DFT results

[GGA-PBE] Ag2MoO4 (space group No. 70): cell volume = 1020 Å³, number of atoms in the cell = 56, volume per atom = 18.21 Å³
[vdW-DF-cx] MoSe3SnTe (space group No. 156): cell volume = 144.7 Å³, number of formula units Z = 1, volume per atom = 24.11 Å³
[r2SCAN meta-GGA] Ga8Pt3U3 (space group No. 71): cell volume (Z = 2) = 520.5 Å³, volume per atom = 18.59 Å³
[r2SCAN meta-GGA] Ga2Sb2SeTe5 (space group No. 1): cell volume = 344.7 Å³, number of formula units Z = 1, volume per atom = 34.47 Å³
[r2SCAN meta-GGA] AlMgPt4Sc2 (space group No. 123): cell volume (Z = 1) = 130.0 Å³
[RPBE] Mn3O4 (space group No. 141): cell volume = 331.0 Å³, number of atoms in the cell = 28
[AM05] Ba2GdInSe5 (space group No. 36): cell volume = 1068 Å³, number of formula units Z = 4
[r2SCAN meta-GGA] MgZr6Zn (space group P4/mmm): cell volume = 171.8 Å³, number of atoms in the cell = 8
[r2SCAN meta-GGA] C3N3Y2Zr4 (space group No. 156): cell volume = 160.8 Å³, number of atoms in the cell = 12, volume per atom = 13.40 Å³
[GGA-PBEsol] Co3NiTi4 (space group No. 38): cell volume = 206.9 Å³, number of formula units Z = 2
[PET-OMAD-S (machine-learned potential)] HfV2TaN4 (space group P3m1): cell volume = 154.2 Å³, number of formula units Z = 2
[PW91] hexagonal InNi2: cell volume (Z = 2) = 84.60 Å³, volume per atom = 14.10 Å³